Simulation summary

With DFT-r2SCAN, we obtain for zircon-type CrLuO$_{4}$ a net moment per formula unit of 1.00 μB.
With DFT-PBEsol, we obtain for Mg4Cr3TiN8 [R-3m] a net moment of 0.00 μB/formula unit.
With revPBE, we obtain for trippkeite (As$_{2}$CuO$_{4}$) (remark: it relaxed far from the starting structure; in its own antiferromagnetic order) a total magnetic moment per formula unit of 0.00 μB.
With DFT-r2SCAN, we obtain for HfO$_{4}$Sn [P2/c] a total magnetic moment of 0.00 μB per formula unit.
With DFT-r2SCAN, we obtain for CuAsSe [Pbcn] a total spin moment per formula unit of 0.00 μB.
With DFT-r2SCAN, we obtain for Cd16PdTe16 [R3m] a total magnetic moment of 0.00 μB per formula unit.
With r2SCAN+rVV10, we obtain for AgBiSeTe [R3m] a magnetic moment per formula unit of 0.00 μB.
With DFT-HSE06, we obtain for MnRuScSi$_{2}$ [I$\bar{4}$m2] a magnetic moment per formula unit of 3.01 μB.